Formula; Space group; Theory; Remark; Result
Pt19Ge12; C2, No. 5; DFT-r2SCAN; -; "conventional cell volume 1031 Å³; number of atoms in the cell 62"
CuMg14AlO16; Pmmm, No. 47; r2SCANh; -; conventional cell volume (Z = 1) 294.7 Å³
carbon disulfide; P42/mnm, No. 136; r2SCAN+rVV10; -; "conventional cell volume 157.0 Å³; number of formula units Z 2"
Li2CaTiO4; Pc, No. 7; r2SCAN+U; -; "conventional cell volume 200.0 Å³; number of formula units Z 2"
SiGeO4; Cmmm, No. 65; DFT-PBEsol; -; conventional cell volume (12 atoms) 105.7 Å³
BaPb2Ta2O8; R3m, No. 160; OFR2; -; "conventional cell volume (hexagonal axes) 650.2 Å³; number of atoms in the cell 39"
cubic perovskite lead titanate; -; DFT-r2SCAN; -; "conventional cell volume (Z = 1) 61.14 Å³; volume per atom 12.23 Å³"
TiIr; P4/mmm; DFT-r2SCAN; -; "conventional cell volume (2 atoms) 29.83 Å³; volume per atom 14.91 Å³"
Fe2Zn2OSe3; C222; HISS; -; "conventional cell volume 317.6 Å³; number of formula units Z 2"
Cd4Ag; I4/m, No. 87; MS-PBEl; -; "conventional cell volume 202.4 Å³; number of atoms in the cell 10"
TiSnWO7; P21/c, No. 14; r2SCAN+rVV10; -; "conventional cell volume (40 atoms) 456.4 Å³; volume per atom 11.41 Å³"
fcc Fe; Fm-3m; EAM (force field); not the ground state; conventional cell volume (4 atoms) 47.77 Å³
Cs4Ni3O6; P-1, No. 2; r2SCAN+U; -; "conventional cell volume 261.6 Å³; number of formula units Z 1; volume per atom 20.12 Å³"
KOsO2(OH)2; C2221, No. 20; DFT-r2SCAN; -; conventional cell volume (32 atoms) 334.1 Å³
Y3Pd2Al; P4/mmm, No. 123; SG4; -; "conventional cell volume 129.5 Å³; number of formula units Z 1"
Mn5Fe5B4Si2; Cm; DFT-PBEsol; -; "conventional cell volume 305.0 Å³; number of atoms in the cell 32; volume per atom 9.531 Å³"
Zn8Se4TeS3; R3m, No. 160; SevenNet-0+D3(BJ) (machine-learned potential); -; "conventional cell volume (hexagonal axes) 1062 Å³; number of formula units Z 3"
LaTiN2; R-3m, No. 166; r2SCAN+rVV10; -; "conventional cell volume (hexagonal axes) 154.3 Å³; number of formula units Z 3"
BAl3P3As; Pm; DFT-HSE06; -; conventional cell volume (8 atoms) 149.4 Å³
AuCu3Li4; P4/mmm, No. 123; SG4; -; conventional cell volume (Z = 1) 104.0 Å³
kesterite Ag2ZnSiSe4; -; r2SCAN+rVV10; -; conventional cell volume (Z = 2) 379.7 Å³
double perovskite Ba2ScTaO6; Fm-3m; DFT-r2SCAN; -; conventional cell volume (40 atoms) 561.2 Å³
silver thioarsenate; P-43n, No. 218; DFT-r2SCAN; -; conventional cell volume (Z = 2) 346.2 Å³
ScHfCu2; P4/mmm, No. 123; MACE-MPA-0 (machine-learned potential); -; "conventional cell volume 68.40 Å³; number of formula units Z 1; volume per atom 17.10 Å³"